Calculated properties

compound; space group; case; method; remark; result
Mg2ZnSeS2; Cmc21; Li on Zn's site; HSE06; further charges may be stable; "charge-state transition level (0/−) referenced to the VBM 0.63 eV; charge-state transition level (0/−) under the CBM 3.18 eV"
AgBSe2; I-42d, No. 122; hydrogen interstitial defect; DD-RSH-CAM; -; "charge-state transition level (+/−) referenced to the VBM 0.96 eV; charge-state transition level (+/−) under the CBM 1.87 eV"